Calculated properties

At the PET-OMat-S (machine-learned potential) level, the magnesium cadmium zinc selenide Mg3Cd2ZnSe6 [P-4m2, #115] shows a bulk modulus of 46 GPa. At the PBEsol level, HfNbAg [I4mm] shows a bulk modulus of 137 GPa.